{"formula": "CaCo5", "sg": "P6/mmm", "xc": "SCAN", "calculated energy band gap [eV]": 0.00}
{"formula": "As2Te2Se", "sg": "R-3m", "xc": "r2SCAN+rVV10", "V/N [Å³/atom]": 26.7}